## a-Si0.35Ba0.33Al0.32O1.025N0.324
r²SCAN+rVV10 results
remark: a learned potential made the glass
density: 3.933 g/cm³
Young's modulus: 79.066 GPa
mean coordination of the cations: 5.167
mean bond length: 2.258 Å
formation energy: -2.717 eV/atom

## MoRu2 [P63/mmc]
r2SCAN results
density: 11.63 g/cm³
energy above competing phases: 108 meV/atom
cohesive energy: 6.01 eV/atom
states at Fermi level: 0.88 per eV per atom

## Cu4WSe5 [P-1]
r²SCAN+rVV10 results
density: 6.58 g/cm³
energy above competing phases: 39 meV/atom
cohesive energy: 4.12 eV/atom
states at Fermi level: 0.04 per eV per atom

## Bi2OSe2 [P4/nmm]
rev-vdW-DF2 results
density: 8.08 g/cm³
energy above competing phases: 36 meV/atom